Y8PtSb3Te4 [R-3m] by r2SCAN+rVV10 => shear modulus μ 37.3 GPa, Young's modulus 93.4 GPa, Poisson's ratio 0.25, density 6.38 g cm⁻³, inverse volume compressibility 63.1 GPa, universal anisotropic index 1.0